HgCd2Te2Se (I-4m2) (wavelength: 850, thickness: 600, diameter: 5, bias: 1.2, gap: HSE06, bands: hse06) was studied in AMSET (on HSE06's bands), where its mobility of electrons in the photodiode equals 959.6 cm²/(V s) and its mobility of holes in the photodiode equals 66.9 cm²/(V s). orthorhombic Ga2Sr2O5 (Ima2) (wavelength: 248, thickness: 2000, diameter: 80, bias: 5, gap: HSE06, bands: semilocal, shift: 0.57) was studied in AMSET (on r2SCAN's bands) (remark: with an input set by hand), where its mobility of electrons in the photodiode equals 86.2 cm²/(V s) and its mobility of holes in the photodiode equals 8.3 cm²/(V s).